DFT results

According to r²SCAN, SrPdSi (space group P213) has a wavelength (dip in reflectance) of 720 nm and a reflectance (dip in reflectance) of 47 %. At the r²SCAN level, zirconium oxide (Zr2O) (space group Pnnm, no. 58) shows a wavelength (dip in reflectance) of 450 nm and a reflectance (dip in reflectance) of 43 %. According to r²SCAN, tungsten molybdenum cobalt phosphide (WMoCo2P4) (space group P-6m2, no. 187) has a wavelength (dip in reflectance) of 520 nm and a reflectance (dip in reflectance) of 43 %. According to r²SCAN, intermetallic Ca4Pd7Au6 (space group Im-3m, no. 229) has a wavelength (dip in reflectance) of 580 nm and a reflectance (dip in reflectance) of 46 %. According to r²SCAN, intermetallic Ti2RuRh9 (space group P4/mmm, no. 123) has a wavelength (dip in reflectance) of 540 nm and a reflectance (dip in reflectance) of 70 %. At the r²SCAN level, intermetallic LaZn2Al2 (space group I4/mmm, no. 139) shows a wavelength (dip in reflectance) of 620 nm and a reflectance (dip in reflectance) of 55 %. At the r²SCAN level, intermetallic MgZnGa (space group C2/m, no. 12) shows a wavelength (dip in reflectance) of 720 nm and a reflectance (dip in reflectance) of 66 %. At the r²SCAN level, intermetallic Th4PdPt3 (space group Pmm2, no. 25) shows a wavelength (dip in reflectance) of 400 nm and a reflectance (dip in reflectance) of 38 %.